Calculated properties

[DFT (r2SCAN)] (100) L21 Fe2NbAl surface, top layer a half-occupied layer of Fe, then NbAl: workfunction = 4.03 eV
[r2SCAN+rVV10] rhombohedral Zn3Al2Te6 in R3, neutral vacancy on the tellurium sublattice, Te-rich: energy of formation = 2.47 eV
[r2SCAN+rVV10] triclinic C13H14FeO5 in P-1: mean atomic volume = 9.4 Å3/atom
[DFT (r2SCAN)] orthorhombic CaPdSi2 in Immm: bare intraband plasma frequency ħω_p = 3.51 eV, lowest unscreened intraband plasma energy over electric-field directions = 2.15 eV, lowest bulk plasmon energy = 15.08 eV, fraction of incident sunlight absorbed by an opaque specimen = 45 %, visible light transmittance of a 10 nm film = 29 %, bandwidth of hyperbolic dispersion = 0.00 eV
[GW (G0W0 from r2SCAN)] koettigite (Zn3(AsO4)2·8H2O): computed energy band gap = 6.65 eV
[r2SCAN+SOC] orthorhombic V2CoPd6 in Fmmm: orbital magnetic moment of cobalt with spins along c = 0.063 μB
[r2SCAN+rVV10] hexagonal Ba4Ta2O9(10-10)/zircon-type TaBO4(100) junction, lattice match 2: interface separation energy = 0.647 J/m2, shortest distance across the interface = 1.93 Å, dipole potential step across the interface = -3.18 eV
[r2SCAN+rVV10] a-SiCN:H (53 at.% Si, 30 at.% C, 7 at.% N and 10 at.% H, 2.502 g/cc) (remark: a learned potential made the glass): Young's modulus (Y) = 183.368 GPa, average bond length = 1.985 Å, E_form = 0.065 eV/atom, hydrostatic pressure P = -4.611 GPa
[DFT (r2SCAN)] NaGa(TeO3)2 in Pbca: effective mass of electrons = 0.64 m0
[DFT (r2SCAN)] tetragonal Y2PdPt3Al4 in P-4m2: plasma frequency = 4.30 eV, Fermi-surface rms average of vF = 4.25 ×10⁵ m/s, product of electrical resistivity ρ and carrier mean free path λ = 12.7 ×10⁻¹⁶ Ω m², lowest Drude plasma frequency = 2.88 eV, ωp,max = 4.86 eV, best-axis ρλ = 9.95 ×10⁻¹⁶ Ω m²
[DFT (r2SCAN)] orthorhombic NbIrSi in Pnma: one-dimensional rms displacement of Nb atoms at 298 K = 0.058 Å, one-dimensional rms displacement of Ir atoms at 298 K = 0.052 Å, one-dimensional rms displacement of Si atoms at 298 K = 0.059 Å
[r2SCAN+rVV10] orthorhombic Sr4InBi8 in Pmm2: zz component of the In electric-field-gradient tensor in its principal axis system = -2.77 ×10²¹ V/m², electric field gradient asymmetry η at the indium nucleus = 0.50, size of the In NMR quadrupolar coupling CQ = 51.8 MHz, highest In NQR frequency = 8.45 MHz
[optB88-vdW] trigonal Li2TiN2 in P-3m1, neutral vacancy on the titanium sublattice, 45-atom cell, from the pure elements (remark: doubtful: it includes the strain energy of another functional's geometry): energy of formation = 10.53 eV
[a fit to the RPA's screening (on r2SCAN's bands)] Y2HgO4 in P-3m1: screening parameter μ = 1.37 Å⁻¹
[r2SCAN+rVV10] rhombohedral LaSb5O12(10-14)/orthorhombic Y3TaO7(100) junction: shortest distance across the interface = 1.97 Å
[r2SCAN+rVV10 with HSE06 band edges] monolayer GeI2 stacked on monolayer SnS (remark: this method failed a lab check: barrier for holes): valence band offset (SnS relative to GeI2) = 1.190 eV
[DFT (r2SCAN)] jarlite-type Na2Sr7Al6F34: effective mass of electrons = 0.55 m0
[DFT (r2SCAN)] monoclinic NaRhF6 in C2/m: me* at 4° from a = 5.9 m0, electron effective mass me* along the b direction = 10 m0, electron effective mass at 4° from c* = 30 m0
[r2SCAN+rVV10] Sn2GeTe3 in Immm: average volume of tin atoms by Bader partitioning = 25.2 Å³, average volume of germanium atoms by Bader partitioning = 21.4 Å³, average volume of tellurium atoms by Bader partitioning = 35.9 Å³
[r2SCAN shifted to the HSE06 gap] trigonal MgPdTeO6 in P-31c: direct absorption onset at α = 1 μm⁻¹ = 3.59 eV, computed E_onset − Eg = 0.14 eV, direct absorption onset at α = 10 μm⁻¹ = 3.87 eV, direct absorption coefficient at 589 nm = 0.00 per μm, ideal PCE at 0.5 μm absorber thickness (direct transitions only) = 1.0 %
[DFT (r2SCAN)] Li2CaHfF8 in I-4: mean Bader charge on lithium atoms = 0.92 e, mean Bader charge on calcium atoms = 1.70 e, mean Bader charge on hafnium atoms = 2.94 e, mean Bader charge on fluorine atoms = -0.81 e
[GFN1-xTB (tight binding)] tetragonal BeAg2I4 in I-42m: effective mass of electrons = 0.34 m0
[DFT (r2SCAN)] Na2HP3O9 in P-1: bulk modulus B = 33 GPa
[DFT (r2SCAN)] orthorhombic Zr3InN in Cmcm, helium at an interstitial site: difference in total cell magnetic moment (with minus without one interstitial He atom) = 0.00 μB